Computed values

formula; space group; case; theory; remark; result; measured
PtTeSe on SnS; -; -; r2SCAN+rVV10 with HSE06 band edges; this method failed a lab check: barrier for holes; valence band offset (SnS relative to PtTeSe) 0.125 eV; -
zinc hexafluorostannate (ZnSnF6); R-3; interstitial H, under the most favorable growth conditions for the defect; r2SCAN with HSE06 band edges; -; "formation energy (charge +1, Fermi level at VBM) -3.21 eV; formation energy (charge -1, Fermi level at VBM) 7.86 eV"; -
Zr5SiN8; R-3m; -; PBE0; -; bulk modulus B 222 GPa; -
C20H28N4NiO14; P-1; -; r2SCAN+rVV10; -; "C 2p orbital occupancy per atom 2.5; barycentre of the filled part of the C 2p band referenced to the valence band edge Ev -5.61 eV; O 2p orbital occupancy per atom 4.9; barycentre of the filled part of the O 2p band referenced to the valence band edge Ev -4.09 eV"; -
Mg2In6Sn; C2/m; -; r2SCAN; -; "unscreened Drude plasma energy 6.73 eV; minimum unscreened ħω_p over polarizations 5.90 eV; lowest plasmon energy 11.42 eV; plasmonic figure of merit −ε′/ε″ at 633 nm 1.7; solar absorptance αs (opaque) 14 %; luminous transmittance of a 10 nm thick film 14 %"; -
4H-gallium(II) selenide; -; -; r2SCAN+rVV10; without LO-TO splitting; highest optical phonon frequency at Γ 310 cm^-1; GaSe (ε, P-6m2): highest zone-centre phonon 308 cm⁻¹ (298 K, A1' mode, Raman)
Ba2Mg5Ga3; Ibam; -; r2SCAN; -; "Bader partial charge averaged over Ba sites 1.17 e; Bader partial charge averaged over Mg sites 0.93 e; Bader partial charge averaged over Ga sites -2.33 e"; -
CuHg2GaSe2S2; P1; -; PET-OMAD-S (machine-learned potential); -; "polycrystalline transverse sound velocity 1.740 km/s; Debye temperature ΘD from the average sound velocity 204.6 K"; -
TaNi2Cu; I-4m2; -; PBEsol; doubtful; ωp ∥ c 1.894 eV; -
Sc4CuC2Sb; P-6m2; -; r2SCAN; -; "resistivity × MFP, worst axis 166 ×10⁻¹⁶ Ω m²; spin polarisation of the current -6 %"; -
Si0.81La0.14Al0.05O0.655N0.833 glass; -; -; r2SCAN+rVV10; "a learned potential made the glass; this method failed its lab check; its conductivities tend to be low"; κAF(600 K) 1.21 W m-1 K-1; -
C8H16Cl3N4S2Sb; P-1; -; r2SCAN+rVV10; -; ΔE(VB1–VB2) 0.17 eV; -
Co4Nb2O9; P-3c1; -; PBEsol; -; ΔEf -1.6 eV/atom; -
Ag2Bi2PdO6; C2/m; -; r2SCAN; -; ΔE(VB1–VB2) 0.33 eV; -
Ra2TcF8; C2/m; -; r2SCAN; -; spontaneous magnetization 0.16 T; -
wurtz-stannite MgCu2SiS4; -; Mo substitutional on Si, sublattice concentration 1/4; HSE06; doubtful: two programs disagree under PBEsol; largest atomic spin magnetic moment 1.339 Bohr magnetons; -
W3B2; P4/mbm; -; HISS; -; computed energy gap 0.0 eV; -
defect chalcopyrite ZnGa2Te4; I-4; N on Te's site; r2SCAN+rVV10 with HSE06 band edges; further charges may be stable; "(0/-) CTL above the VBM 0.17 eV; (0/-) CTL below the CBM 1.64 eV"; -
lithium orthoantimonate (Li3SbO4); P2/c; -; r2SCAN; -; constant-volume specific heat capacity at 298 K 0.720 kJ/(kg K); -
Rb3UNp3S8; R-3m; -; HSE06; -; computed smallest direct gap 1.35 eV; -
CaZrPt2Ga2; P-3m1; -; r2SCAN; -; "orbital-resolved DOS at EF for Ca 3d (eV⁻¹ per Ca atom) 0.24; orbital-resolved DOS at EF for Zr 4d (eV⁻¹ per Zr atom) 0.92; orbital-resolved DOS at EF for Pt 5d (eV⁻¹ per Pt atom) 0.31; orbital-resolved DOS at EF for Ga 4s (eV⁻¹ per Ga atom) 0.017; orbital-resolved DOS at EF for Ga 4p (eV⁻¹ per Ga atom) 0.58"; -
ordered InSn0.5Ge0.5Te2; P2/m; -; HSE06; without LO-TO splitting; highest optical phonon frequency at Γ 137 cm^-1; -
BaPtAgSn2; P4/nmm; -; r2SCAN; -; "Vzz(Ba) 4.73 ×10²¹ V/m²; asymmetry parameter of the electric field gradient at Ba 0.00; magnitude of CQ(Ba) 27.0 MHz; highest NQR transition frequency for Ba 13.5 MHz"; -
Y5Fe2Cu; I4/mcm; -; r2SCAN; -; DOS at EF 0.84 per eV per atom; -